{"compound": "hexagonal La5MgSn3", "space_group": "#193", "method": "DFT-r2SCAN", "per-atom electron population of the occupied Sn(5p) states": 3.0, "centroid of the occupied Sn 5p PDOS (E_F = 0) [eV]": -1.62}
{"compound": "cubic Ti3TlN", "space_group": "#221", "method": "DFT-r2SCAN", "per-atom electron population of the occupied Ti(3d) states": 2.8, "centroid of the occupied Ti 3d PDOS (E_F = 0) [eV]": -2.08, "per-atom electron population of the occupied Tl(6s) states": 1.3, "centroid of the occupied Tl 6s PDOS (E_F = 0) [eV]": -8.26, "per-atom electron population of the occupied Tl(6p) states": 2.7, "centroid of the occupied Tl 6p PDOS (E_F = 0) [eV]": -2.80}
{"compound": "monoclinic K2EuO3", "space_group": "#15", "method": "DFT-r2SCAN", "per-atom electron population of the occupied O(2p) states": 4.9, "mean energy of the filled oxygen 2p states measured from the valence band edge [eV]": -1.56}
{"compound": "rhombohedral LaYMg17", "space_group": "#160", "method": "DFT-r2SCAN", "per-atom electron population of the occupied La(5d) states": 3.1, "centroid of the occupied La 5d PDOS (E_F = 0) [eV]": -1.17, "per-atom electron population of the occupied La(4f) states": 0.1, "centroid of the occupied La 4f PDOS (E_F = 0) [eV]": -0.81, "per-atom electron population of the occupied Y(4d) states": 2.7, "centroid of the occupied Y 4d PDOS (E_F = 0) [eV]": -1.09}
{"compound": "tetragonal AgMo2SbO8", "space_group": "#82", "method": "DFT-r2SCAN", "per-atom electron population of the occupied Sb(5p) states": 1.2, "mean energy of the filled antimony 5p states measured from the valence band edge [eV]": -5.15, "per-atom electron population of the occupied O(2p) states": 4.8, "mean energy of the filled oxygen 2p states measured from the valence band edge [eV]": -3.44}
{"compound": "trigonal AgVWO6", "space_group": "#163", "method": "DFT-r2SCAN", "per-atom electron population of the occupied O(2p) states": 4.8, "mean energy of the filled oxygen 2p states measured from the valence band edge [eV]": -4.03}
{"compound": "monoclinic Ca3Si8P14", "space_group": "#14", "method": "DFT-r2SCAN", "per-atom electron population of the occupied Si(3p) states": 2.5, "per-atom electron population of the occupied P(3p) states": 3.8, "mean energy of the filled phosphorus 3p states measured from the valence band edge [eV]": -3.39}
{"compound": "LaNb7O12", "space_group": "P21/c", "method": "DFT-r2SCAN", "per-atom electron population of the occupied O(2p) states": 4.9, "mean energy of the filled oxygen 2p states measured from the valence band edge [eV]": -5.21}